DFT results

Ru7Au in C2/m (close pair) was studied in PBEsol, where its shortest distance between the two Au atoms equals 2.739 Å.